Ge1 Si1 Ti2 (Cmmm) by LDA (remark: doubtful) → average band velocity magnitude at EF 3.159 10⁵ m/s
Cu1 Mo1 Ni2 (P4/mmm) by WC (remark: doubtful) → average band velocity magnitude at EF 3.539 10⁵ m/s